First-principles data

Within r2SCAN meta-GGA, Ge7Ni4Ti4 in I4/mmm is found to have an absorption cross section per unit volume of a small sphere in water from 400 to 700 nm of 13 μm²/μm³ and an absorption cross section per unit volume of a small sphere in water from 700 to 1350 nm of 5.1 μm²/μm³.